DFT results

r²SCAN run on CsVP2S7 [C2, #5] finished: C_V at 50 K = 73 J/(mol K), C_V at 100 K = 135 J/(mol K), C_V at 200 K = 205 J/(mol K), C_V at 298 K = 235 J/(mol K), C_V at 600 K = 263 J/(mol K), C_V at 1000 K = 271 J/(mol K)
PBEsol+DMFT run on ZrCo3B [Pm-3m, #221] finished: linear specific heat coefficient γ = 2.195 mJ/(mol K²)
a learned potential, harmonic, at constant volume, without any electrons' part, on a structure that the potential relaxed and DFT didn't run on Ti3Ru2OsP3 [Amm2, #38] finished: harmonic vibrational heat capacity at T = 298 K using a machine-learning force field (MLFF) = 198.0 J/(mol K)
r2SCAN+rVV10 run on Ba2OTe [Cmcm, #63] finished: vibrational entropy S_vib at T = 50 K = 33.2 J/(mol K), vibrational entropy S_vib at T = 100 K = 76.4 J/(mol K), vibrational entropy S_vib at T = 200 K = 133.6 J/(mol K), vibrational entropy S_vib at T = 298 K = 170.8 J/(mol K), vibrational entropy S_vib at T = 600 K = 238.8 J/(mol K), vibrational entropy S_vib at T = 1000 K = 289.2 J/(mol K)
r2SCAN, harmonic, at constant volume run on ZnAl4ON4 [R3m, #160] finished: r²SCAN-calculated harmonic lattice heat capacity C_v at 298 K = 158 J/(mol K)
PBEsol+DMFT run on CoPd3Pt3 [R3m, #160] finished: linear specific heat coefficient γ = 80.29 mJ/(mol K²)
PBEsol+DMFT run on Ta2Zr2Ru [I4/mmm, #139], at the lattice parameters of Ta2Nb2Ru finished: linear specific heat coefficient γ = 11.400 mJ/(mol K²)
PBEsol+DMFT run on NbCo2Zn [Fm-3m] finished: linear specific heat coefficient γ = 17.236 mJ/(mol K²)
r²SCAN run on Cr4RuRh [F-43m, #216] finished: distance to the convex hull = 224 meV per atom, E_coh = 4.11 eV per atom, DOS(E_F) = 0.72 per eV per atom, unrenormalised electronic heat capacity coefficient = 10.14 mJ/(mol K²), theoretical density = 9.40 g/cm³
r²SCAN run on skutterudite IrAs3 finished: C_V at 50 K = 18.0 J/(mol K), C_V at 100 K = 53.2 J/(mol K), C_V at 200 K = 83.2 J/(mol K), C_V at 298 K = 91.6 J/(mol K), C_V at 600 K = 97.6 J/(mol K), C_V at 1000 K = 99.2 J/(mol K)
r²SCAN run on La4CoPt [C2/c] finished: distance to the convex hull = 72 meV per atom, E_coh = 4.78 eV per atom, DOS(E_F) = 0.92 per eV per atom, unrenormalised electronic heat capacity coefficient = 13.02 mJ/(mol K²), theoretical density = 7.54 g/cm³, formation energy E_f calculated with spin–orbit coupling (SOC) = -0.419 eV per atom
PBEsol+DMFT run on Mg2RhSi(10-10) [P63/mmc, #194], film thickness 3.6 Å finished: linear specific heat coefficient γ = 3.412 mJ/(mol K²)
r²SCAN run on SrNiN [Pnma, #62] finished: distance to the convex hull = 0.0 meV per atom, E_coh = 4.40 eV per atom, DOS(E_F) = 0.07 per eV per atom, unrenormalised electronic heat capacity coefficient = 0.45 mJ/(mol K²), theoretical density = 5.11 g/cm³
GGA-PBEsol run on MgRh2Si [Fm-3m, #225] finished: lowest zone-centre optic mode frequency (negative when imaginary) = 191.5 cm-1, linear CTE α_avg (300 K) = 10.38 10⁻⁶/K, Grüneisen parameter at 300 K = 2.199, constant-pressure heat capacity (Cp) at 300 K = 91.88 J/(mol K), entropy (298.15 K) = 105.68 J/(mol K)
r²SCAN run on CoBi3 crystal finished: volume change on formation from the elements = -11.25 %, formation energy = 56.48 kJ/mol, energy relative to competing phases = 56.48 kJ/mol
PBEsol+DMFT run on AgPd2Sn4 [R-3m, #166] finished: linear specific heat coefficient γ = 6.097 mJ/(mol K²)